Y3MoN5 (space group Pnma, no. 62) by PET-MAD, harmonic, on a structure that the potential relaxed and DFT didn't -> upper-to-lower edge frequency ratio of the lowest phonon band gap (machine-learning potential, 1 if no gap) 1.07, zero-point energy from a machine-learned potential 63.7 meV per atom, vibrational contribution to the entropy at T = 298 K (ML potential) 190.8 J/(mol K)
Mg(ClO3)2·2H2O (space group P2_1/c, no. 14) by r²SCAN+rVV10 -> S_vib(50 K) 22 J/(mol K), S_vib(100 K) 72 J/(mol K), S_vib(200 K) 168 J/(mol K), S_vib(298 K) 249 J/(mol K), S_vib(600 K) 432 J/(mol K), S_vib(1000 K) 591 J/(mol K)
Y5Co2Cu (space group I4/mcm, no. 140) by r²SCAN -> energy above the convex hull 54 meV per atom, cohesive energy per atom 4.31 eV per atom, Fermi-level density of states 0.87 per eV per atom, band value of the electronic specific heat coefficient 16.48 mJ/(mol K²), mass per unit volume 5.52 g/cm³
PdAu2InSb (space group P3m1, no. 156) by PBEsol+DMFT -> γ 3.855 mJ/(mol K²)
Zr2Fe5GaB2 (space group P4/mbm) by r²SCAN -> energy above the convex hull 202 meV per atom, cohesive energy per atom 5.25 eV per atom, Fermi-level density of states 0.60 per eV per atom, band value of the electronic specific heat coefficient 14.2 mJ/(mol K²), mass per unit volume 7.46 g/cm³
CaPd5 (space group P6/mmm, no. 191) by PBEsol -> lowest zone-center optical phonon frequency (negative if imaginary) 53.30 cm⁻¹, average linear thermal expansion coefficient at 300 K 10.03 10⁻⁶/K, Grüneisen parameter at 300 K 1.772, isobaric heat capacity at 300 K 148.92 J/(mol K), third-law entropy at 298.15 K 230.34 J/(mol K)
CuAmOTe (space group P4/nmm, no. 129) by r²SCAN -> energy above the convex hull 10 meV per atom, cohesive energy per atom 4.54 eV per atom, Fermi-level density of states 0.53 per eV per atom, band value of the electronic specific heat coefficient 5.04 mJ/(mol K²), mass per unit volume 9.49 g/cm³, energy of formation including the spin-orbit interaction -1.758 eV per atom
Rh3NiGa2 (space group P-3m1, no. 164) by PBEsol+DMFT -> γ 26.976 mJ/(mol K²)
Nb14RhZn (space group Cmmm, no. 65) by r²SCAN -> energy above the convex hull 39 meV per atom, cohesive energy per atom 6.13 eV per atom, Fermi-level density of states 0.85 per eV per atom, band value of the electronic specific heat coefficient 32.0 mJ/(mol K²), mass per unit volume 8.72 g/cm³
ZrRh4Sn6 (space group I-42m) by r²SCAN -> energy above the convex hull 93 meV per atom, cohesive energy per atom 4.73 eV per atom, Fermi-level density of states 0.40 per eV per atom, band value of the electronic specific heat coefficient 10.3 mJ/(mol K²), mass per unit volume 8.85 g/cm³, energy of formation including the spin-orbit interaction -0.457 eV per atom
BaAg3Au2 (space group P6/mmm, no. 191) by r²SCAN -> energy above the convex hull 55 meV per atom, cohesive energy per atom 3.27 eV per atom, Fermi-level density of states 0.49 per eV per atom, band value of the electronic specific heat coefficient 6.96 mJ/(mol K²), mass per unit volume 10.52 g/cm³, energy of formation including the spin-orbit interaction -0.352 eV per atom
Sc4Ni13C4 (space group Cmmm, no. 65) by r²SCAN -> energy above the convex hull 0.0 meV per atom, cohesive energy per atom 5.41 eV per atom, Fermi-level density of states 0.48 per eV per atom, band value of the electronic specific heat coefficient 23.9 mJ/(mol K²), mass per unit volume 6.61 g/cm³
CrMoAs2 (space group Pmc2_1, no. 26), P = 4 GPa by PBEsol+DMFT -> γ 13.544 mJ/(mol K²)
NbPt2Zn (space group P4/mmm) by r²SCAN -> energy above the convex hull 0.0 meV per atom, cohesive energy per atom 5.52 eV per atom, Fermi-level density of states 0.32 per eV per atom, band value of the electronic specific heat coefficient 3.04 mJ/(mol K²), mass per unit volume 15.02 g/cm³, energy of formation including the spin-orbit interaction -0.686 eV per atom
Pd5AgS (space group P4/mmm, no. 123) by PBEsol+DMFT -> γ 9.121 mJ/(mol K²)
Nb2AlC MAX phase (space group P63/mmc) by r²SCAN with the coupling to phonons -> electronic heat capacity coefficient γ_el (r2SCAN functional) 4.95 mJ/(mol K²); vs expt.: Sommerfeld coefficient 6 mJ/(mol K²) (MAX phase, low-temperature heat capacity)
Zr5AgSn3 (space group P63/mcm) by r²SCAN -> S_vib(50 K) 44.1 J/(mol K), S_vib(100 K) 129.6 J/(mol K), S_vib(200 K) 260.1 J/(mol K), S_vib(298 K) 344.7 J/(mol K), S_vib(600 K) 497.7 J/(mol K), S_vib(1000 K) 612.0 J/(mol K)
BaNiZnAs2 (space group I-4m2) by PBEsol+DMFT -> γ 9.185 mJ/(mol K²)
K3SmGa3B12S12I (space group P6_322, no. 182) by r²SCAN -> S_vib(50 K) 112 J/(mol K), S_vib(100 K) 262 J/(mol K), S_vib(200 K) 522 J/(mol K), S_vib(298 K) 726 J/(mol K), S_vib(600 K) 1181 J/(mol K), S_vib(1000 K) 1562 J/(mol K)
Ba2Pd6GaAl (space group R-3m, no. 166) by r²SCAN -> energy above the convex hull 84 meV per atom, cohesive energy per atom 4.17 eV per atom, Fermi-level density of states 0.09 per eV per atom, band value of the electronic specific heat coefficient 2.1 mJ/(mol K²), mass per unit volume 7.66 g/cm³
thiospinel CuNi2S4 by r²SCAN -> energy above the convex hull 0.0 meV per atom, cohesive energy per atom 4.01 eV per atom, Fermi-level density of states 0.41 per eV per atom, band value of the electronic specific heat coefficient 6.72 mJ/(mol K²), mass per unit volume 4.72 g/cm³; vs expt.: density 4.76 g/cm³ (fletcherite)
FeZn3 (space group Pm-3m, no. 221) by r²SCAN -> energy above the convex hull 2 meV per atom, cohesive energy per atom 2.29 eV per atom, Fermi-level density of states 0.35 per eV per atom, band value of the electronic specific heat coefficient 3.28 mJ/(mol K²), mass per unit volume 8.04 g/cm³
La2Ni3CuP4 (space group P-4m2, no. 115) by r²SCAN -> energy above the convex hull 0.0 meV per atom, cohesive energy per atom 4.95 eV per atom, Fermi-level density of states 0.31 per eV per atom, band value of the electronic specific heat coefficient 7.4 mJ/(mol K²), mass per unit volume 6.79 g/cm³
NbTaW2Si2 (space group Fmm2, no. 42) by PBEsol+DMFT -> γ 11.772 mJ/(mol K²)